Calculated properties

Calculations on LaMn2AsN2 in P21/m with r²SCAN yield a La 5d orbital occupancy per atom of 1.5, a DOS-weighted average of E − E_F over occupied La 5d states of -3.74 eV, a La 4f orbital occupancy per atom of 0.2, a DOS-weighted average of E − E_F over occupied La 4f states of -2.36 eV, a Mn 3d orbital occupancy per atom of 5.6 and a DOS-weighted average of E − E_F over occupied Mn 3d states of -2.72 eV.

Calculations on C14H18ClNO2 in P-1, #2 with r2SCAN+rVV10 yield a N 2p orbital occupancy per atom of 3.4, an occupied N 2p band center relative to the valence band maximum of -3.60 eV, a Cl 3p orbital occupancy per atom of 5.1 and an occupied Cl 3p band center relative to the valence band maximum of -3.51 eV.

With r²SCAN, we obtain for PdNb8Si2Sb4 in I-42m, #121 a Sb 5s orbital occupancy per atom of 1.4, a DOS-weighted average of E − E_F over occupied Sb 5s states of -10.73 eV, a Sb 5p orbital occupancy per atom of 3.4 and a DOS-weighted average of E − E_F over occupied Sb 5p states of -4.13 eV.

Calculations on La2Pt6AlB in I4mm with r²SCAN yield an Al 3p orbital occupancy per atom of 2.2, a DOS-weighted average of E − E_F over occupied Al 3p states of -3.74 eV, a B 2p orbital occupancy per atom of 2.4 and a DOS-weighted average of E − E_F over occupied B 2p states of -4.45 eV.

With r2SCAN+U, we obtain for PtFeSbO6 in P-31c, #163 a Fe 3d orbital occupancy per atom of 5.6, an occupied Fe 3d band center relative to the valence band maximum of -6.62 eV, a Pt 5d orbital occupancy per atom of 7.6, an occupied Pt 5d band center relative to the valence band maximum of -3.84 eV, a Sb 5s orbital occupancy per atom of 0.7 and an occupied Sb 5s band center relative to the valence band maximum of -8.56 eV.

With r²SCAN, we obtain for Ga4Au3RhSr2 in P-4m2, #115 a Ga 4p orbital occupancy per atom of 2.4 and a DOS-weighted average of E − E_F over occupied Ga 4p states of -3.03 eV.

Calculations on C13H14F2N6O2 in P-1, #2 with r2SCAN+rVV10 yield a C 2p orbital occupancy per atom of 2.6, an occupied C 2p band center relative to the valence band maximum of -4.98 eV, a H 1s orbital occupancy per atom of 0.6, an occupied H 1s band center relative to the valence band maximum of -5.94 eV, an O 2p orbital occupancy per atom of 4.9 and an occupied O 2p band center relative to the valence band maximum of -3.31 eV.

With r²SCAN, we obtain for Sc2ZrAgO in P4/mmm a Sc 3d orbital occupancy per atom of 1.8, a DOS-weighted average of E − E_F over occupied Sc 3d states of -1.78 eV, a Zr 4d orbital occupancy per atom of 3.1, a DOS-weighted average of E − E_F over occupied Zr 4d states of -1.76 eV, an Ag 4d orbital occupancy per atom of 9.7 and a DOS-weighted average of E − E_F over occupied Ag 4d states of -4.97 eV.

Calculations on CaNi3AgB in P6/mmm with r²SCAN yield a Ni 3d orbital occupancy per atom of 8.9, a DOS-weighted average of E − E_F over occupied Ni 3d states of -1.93 eV, an Ag 4d orbital occupancy per atom of 9.8, a DOS-weighted average of E − E_F over occupied Ag 4d states of -5.17 eV, a B 2p orbital occupancy per atom of 2.8 and a DOS-weighted average of E − E_F over occupied B 2p states of -4.34 eV.

With r²SCAN, we obtain for Ta2Sm4Na2K2O13 in C2/c, #15 a K 3p orbital occupancy per atom of 6.0, an occupied K 3p band center relative to the valence band maximum of -12.39 eV, a Sm 5d orbital occupancy per atom of 1.2, an occupied Sm 5d band center relative to the valence band maximum of -2.12 eV, a Ta 5d orbital occupancy per atom of 2.5 and an occupied Ta 5d band center relative to the valence band maximum of -3.31 eV.

Calculations on AlPdAg2F6 in P-1, #2 with r²SCAN yield a F 2p orbital occupancy per atom of 5.7 and an occupied F 2p band center relative to the valence band maximum of -4.95 eV.

Calculations on Sc3Ni2In4 in P-6 with r²SCAN yield a Sc 3d orbital occupancy per atom of 1.9, a DOS-weighted average of E − E_F over occupied Sc 3d states of -1.88 eV, a Ni 3d orbital occupancy per atom of 8.9, a DOS-weighted average of E − E_F over occupied Ni 3d states of -2.00 eV, an In 5s orbital occupancy per atom of 1.1 and a DOS-weighted average of E − E_F over occupied In 5s states of -6.17 eV.

Calculations on SnPtPd4 in Cmmm, #65 with r²SCAN yield a Pd 4d orbital occupancy per atom of 9.3, a DOS-weighted average of E − E_F over occupied Pd 4d states of -2.66 eV, a Pt 5d orbital occupancy per atom of 9.1, a DOS-weighted average of E − E_F over occupied Pt 5d states of -3.03 eV, a Sn 5s orbital occupancy per atom of 1.3 and a DOS-weighted average of E − E_F over occupied Sn 5s states of -8.25 eV.

Calculations on La7PN5 in Cmcm with r²SCAN yield a N 2p orbital occupancy per atom of 3.9 and a DOS-weighted average of E − E_F over occupied N 2p states of -2.74 eV.

With r²SCAN, we obtain for InPd5Sc3 in P6_3/mcm, #193 an In 5p orbital occupancy per atom of 2.4 and a DOS-weighted average of E − E_F over occupied In 5p states of -3.34 eV.

Calculations on Zn2Ag9Mg in P4/mmm, #123 with r²SCAN yield an Ag 4d orbital occupancy per atom of 9.9, a DOS-weighted average of E − E_F over occupied Ag 4d states of -5.06 eV, a Zn 3d orbital occupancy per atom of 10 and a DOS-weighted average of E − E_F over occupied Zn 3d states of -7.70 eV.

With r2SCAN+rVV10, we obtain for U3AcCs4Se8 in R-3m, #166 a U 5f orbital occupancy per atom of 3.2, an occupied U 5f band center relative to the valence band maximum of -0.31 eV, a Se 4p orbital occupancy per atom of 4.8 and an occupied Se 4p band center relative to the valence band maximum of -3.35 eV.

Calculations on Ga4Au2YSr in Amm2, #38 with r²SCAN yield an Y 4d orbital occupancy per atom of 2.1, a DOS-weighted average of E − E_F over occupied Y 4d states of -2.71 eV, an Au 5d orbital occupancy per atom of 9.5, a DOS-weighted average of E − E_F over occupied Au 5d states of -5.26 eV, a Ga 4s orbital occupancy per atom of 1.2 and a DOS-weighted average of E − E_F over occupied Ga 4s states of -6.62 eV.

With r²SCAN, we obtain for Eu3Mg5Ge5 in Pnma a Eu 5d orbital occupancy per atom of 1.8, a DOS-weighted average of E − E_F over occupied Eu 5d states of -3.22 eV, a Eu 4f orbital occupancy per atom of 6.9, a DOS-weighted average of E − E_F over occupied Eu 4f states of -0.48 eV, a Ge 4s orbital occupancy per atom of 1.5 and a DOS-weighted average of E − E_F over occupied Ge 4s states of -8.88 eV.

With r2SCAN+rVV10, we obtain for La4SbP2O in Cmcm a Sb 5p orbital occupancy per atom of 3.9, a DOS-weighted average of E − E_F over occupied Sb 5p states of -2.11 eV, a P 3p orbital occupancy per atom of 3.8, a DOS-weighted average of E − E_F over occupied P 3p states of -2.52 eV, an O 2p orbital occupancy per atom of 4.7 and a DOS-weighted average of E − E_F over occupied O 2p states of -4.75 eV.

Calculations on SnTiF6 in C2/m, #12 with r²SCAN yield a Ti 3d orbital occupancy per atom of 1.7, an occupied Ti 3d band center relative to the valence band maximum of -5.08 eV, a Sn 5s orbital occupancy per atom of 1.9, an occupied Sn 5s band center relative to the valence band maximum of -2.82 eV, a Sn 5p orbital occupancy per atom of 0.6 and an occupied Sn 5p band center relative to the valence band maximum of -4.98 eV.

With r2SCAN+U+rVV10, we obtain for VN3H9F3 in P2_1/c, #14 a F 2p orbital occupancy per atom of 5.6 and an occupied F 2p band center relative to the valence band maximum of -4.64 eV.

Calculations on barium zirconium selenide in Pm-3m, #221 with r2SCAN+rVV10 yield a Ba 5p orbital occupancy per atom of 6.0, an occupied Ba 5p band center relative to the valence band maximum of -13.58 eV, a Zr 4d orbital occupancy per atom of 2.8, a Se 4p orbital occupancy per atom of 4.9 and an occupied Se 4p band center relative to the valence band maximum of -2.47 eV.

Calculations on ZrHf2S in Cmcm, #63 with r²SCAN yield a Hf 5d orbital occupancy per atom of 3.2, a DOS-weighted average of E − E_F over occupied Hf 5d states of -2.16 eV, a Zr 4d orbital occupancy per atom of 3.1, a DOS-weighted average of E − E_F over occupied Zr 4d states of -1.85 eV, a S 3p orbital occupancy per atom of 4.4 and a DOS-weighted average of E − E_F over occupied S 3p states of -6.36 eV.